Calculated properties

According to r2SCAN+U and HSE06, LuFe2O4 (Pm) has a maximum longitudinal piezoelectric modulus e of 3.39 C m⁻², a maximum longitudinal piezoelectric coefficient d33* of 24.5 pC/N, a highest shear-mode piezoelectric charge coefficient of 36.6 pC/N, an absolute value of the hydrostatic piezoelectric charge coefficient of 12.2 pC/N, a maximum longitudinal piezoelectric voltage coefficient of 51.6 mV m/N and a largest squared thickness coupling factor of 13.5 %.

According to r2SCAN+rVV10 and r2SCAN, orthorhombic ordered Hg0.5Zn0.5Te (#31) has a maximum longitudinal piezoelectric modulus e of 0.09 C m⁻², a maximum longitudinal piezoelectric coefficient d33* of 2.4 pC/N, a highest shear-mode piezoelectric charge coefficient of 6.4 pC/N, an absolute value of the hydrostatic piezoelectric charge coefficient of 1.1 pC/N, a maximum longitudinal piezoelectric voltage coefficient of 19.6 mV m/N and a largest squared thickness coupling factor of 0.1 %.

According to r2SCAN+rVV10 and r2SCAN, rhombohedral CaLaAsS (#160) has a maximum longitudinal piezoelectric modulus e of 0.06 C m⁻², a maximum longitudinal piezoelectric coefficient d33* of 1.7 pC/N, a highest shear-mode piezoelectric charge coefficient of 2.5 pC/N, an absolute value of the hydrostatic piezoelectric charge coefficient of 0.8 pC/N, a maximum longitudinal piezoelectric voltage coefficient of 11.5 mV m/N and a largest squared thickness coupling factor of 0.0 %.